DFT results

Calculations on Sr4Fe3O10 (space group No. 139) with DFT-HSE06 yield a calculated band gap in one spin channel of 1.82 eV. Calculations on Na2CePaTe4 (space group P2/m) with DFT-HSE06 yield a calculated band gap in one spin channel of 2.09 eV. Calculations on Ba2MgNbO6 (space group Fm-3m) with DFT-HSE06 yield a calculated band gap in one spin channel of 5.48 eV. With DFT-HSE06, we obtain for PuAm6O12 (space group No. 148) a calculated band gap in one spin channel of 5.34 eV. With DFT-HSE06, we obtain for K3Zn2O4 (space group No. 15) a calculated band gap in one spin channel of 4.40 eV. Calculations on Cs4CuP2 (space group R-3m) with DFT-HSE06 yield a calculated band gap in one spin channel of 1.87 eV. With DFT-HSE06, we obtain for CuMnI4 (space group No. 82) a calculated band gap in one spin channel of 4.09 eV. Calculations on Ba2InO4 (space group No. 139) with DFT-HSE06 yield a calculated band gap in one spin channel of 5.14 eV. With DFT-HSE06, we obtain for Ni6GaAs (space group No. 123) a calculated band gap in one spin channel of 0.57 eV.